First-principles data

BaAlGaSe4 (space group No. 40) by PBEsol => me* 0.41 m₀
Pt2NiCu2Al5 (space group Cm) by vdW-DF2 (remark: doubtful: it includes the strain energy of another functional's geometry) => enthalpy of formation -0.5 eV atom⁻¹
C14H8ClCuN5O4 (space group No. 9) by r²SCAN+rVV10 => second-order elastic constant C44 4.7 GPa, second-order elastic constant C55 8.2 GPa, second-order elastic constant C66 6.9 GPa, second-order elastic constant C15 -5.7 GPa, second-order elastic constant C25 -4.4 GPa, second-order elastic constant C35 0.5 GPa
CuScS2 (space group C2/m), at 300 K by r2SCAN => a-axis phonon thermal conductivity κph 3.3 W m-1 K-1, κph ∥ b 3.9 W m-1 K-1, lattice thermal conductivity along the c axis 2.9 W m-1 K-1
AlTi4Se4S4 (space group F-43m) by r2SCAN => shear modulus G 31.6 GPa, Young's modulus of elasticity 80.6 GPa, Poisson ratio (ν) 0.27, density 3.96 g/cm3, bulk modulus 59.6 GPa, universal elastic anisotropy index 0.27
ScNb2Mn3 (space group P4/mmm), at 8 GPa by LDA (remark: doubtful: the result may owe much to the strain of another method's geometry) => average DOS within approximately ±0.2 eV of the Fermi level 1.102 states/eV per atom, spin polarization around the Fermi energy -14.28 %, max. atomic spin moment ms 0.309 μ_B
Ca3Ir(CN)3 (space group No. 176) by r2SCAN => strongest IR peak position 1751 cm⁻¹, integrated IR intensity (strongest peak) 7342 km/mol, total IR intensity 11067 km/mol, wavenumber of the highest-lying longitudinal polar phonon 1808 cm⁻¹
Y2Ni3PdAs4 (space group P-4m2) by r2SCAN (remark: metallic, and in good metals electrons carry most of the heat) => Pugh's ductility index (B/G) 3.04, longitudinal speed of sound 4.97 km s⁻¹, vt 2.38 km s⁻¹, Debye sound velocity vD 2.68 km s⁻¹, T_Debye 313 K, κL,min 0.83 W m-1 K-1
Lu2S2BrCl (space group Pmm2) by r²SCAN+rVV10 => exfoliation energy (E_exf) 14.0 meV/Å², E_exf 48 meV atom⁻¹, vacuum level difference between the two sides of the monolayer 0.05 eV, layer thickness between outermost atomic planes 5.88 Å, bulk interlayer spacing 7.70 Å
Sr2AlGeP (space group No. 11), at 300 kelvin by r²SCAN+rVV10 => a-axis phonon thermal conductivity κph 1.8 W m-1 K-1, κph ∥ b 4.4 W m-1 K-1, lattice thermal conductivity along the c axis 1.6 W m-1 K-1
ordered LaAu2Sn0.5Ge1.5 (space group No. 115) by r2SCAN => intraband plasma frequency 3.94 eV, RMS Fermi velocity 5.68 ×10⁵ m/s, figure of merit ρ0λ 19.5 ×10⁻¹⁶ Ω m², minimum plasma frequency 3.15 eV, ωp,max 4.28 eV, figure of merit ρλ along the optimal transport axis 16.6 ×10⁻¹⁶ Ω m²
In0.1875Al0.8125As0.625P0.375/Cd0.3125Mg0.6875S heterojunction, strained to Ge (110) by HSE06 with spin–orbit coupling => valence-band edge of In0.1875Al0.8125As0.625P0.375 above that of Cd0.3125Mg0.6875S 1.696 eV, theoretical band gap Eg of In0.1875Al0.8125As0.625P0.375 1.998 eV, theoretical band gap Eg of Cd0.3125Mg0.6875S 3.523 eV
InNbO4 (space group No. 12) by r2SCAN => number of 2p electrons per oxygen atom in filled states 4.9, centre of gravity of the occupied O 2p states with respect to the top of the valence band -2.07 eV
Cs2RbMnO4(100) slab (space group No. 44), 12.5 Å thin film by r²SCAN+rVV10 => max. atomic spin moment ms 1.539 μ_B
TaTiW4 (space group No. 12) by PET-MAD-S 1.6 (machine-learned potential) => enthalpy of formation -0.1 eV atom⁻¹
Ga4BAs4Sb (space group No. 160) by SevenNet-0 (machine-learned potential) => average volume per atom 22 Å³/atom
SrPaUS6 (space group P-31c) by r²SCAN+rVV10 => mean Bader charge on strontium atoms 1.61 e, mean Bader charge on protactinium atoms 2.37 e, mean Bader charge on uranium atoms 2.20 e, mean Bader charge on sulfur atoms -1.03 e
Zr2MoGa2 (space group P4/mbm) by r2SCAN => Re(ε) at 633 nm 9.4, Im(ε) at 633 nm 18
FeCo4Ga5 (space group P4/mmm) by r2SCAN => net spin moment 0.0 Bohr magnetons per atom
Y4Co (space group No. 43) by r²SCAN+DMFT at 600 K with a fixed double counting, paramagnetic => energy gap from paramagnetic DMFT 0.0 eV, m*/m_DFT from DMFT 1.02, electronic specific heat coefficient γ per formula unit from dynamical mean-field theory 15.7 mJ/(mol K²), maximum DMFT instantaneous local moment √⟨m_z²⟩ 1.34 μ_B, largest PM-state long-lived site magnetic moment along one axis calculated with DMFT 0.05 μ_B
La2Se3 (space group No. 164) by r²SCAN+rVV10 => E(VB) − E(VB−1) 0.60 eV
Sc2AgSn (space group No. 225) by HSE06 => average DOS within approximately ±0.2 eV of the Fermi level 0.633 states/eV per atom, average Fermi velocity 3.633 10⁵ m/s
BaCdP2O7 (space group No. 2) by r2SCAN => number of 5p electrons per barium atom in filled states 6.0, centre of gravity of the occupied Ba 5p states with respect to the top of the valence band -9.96 eV, number of 4d electrons per cadmium atom in filled states 9.9, centre of gravity of the occupied Cd 4d states with respect to the top of the valence band -5.89 eV, number of 3p electrons per phosphorus atom in filled states 1.1, centre of gravity of the occupied P 3p states with respect to the top of the valence band -4.99 eV
Zr2Ni2InSb (space group No. 122), conduction electrons by HSE06 with spin–orbit coupling => Seebeck coefficient at 600 K and a carrier concentration of 1e+18 cm⁻³ -441 μV K⁻¹, Seebeck coefficient at 600 K and a carrier concentration of 1e+19 cm⁻³ -415 μV K⁻¹, Seebeck coefficient at 600 K and a carrier concentration of 1e+20 cm⁻³ -226 μV K⁻¹, Seebeck coefficient at 600 K and a carrier concentration of 1e+21 cm⁻³ -72 μV K⁻¹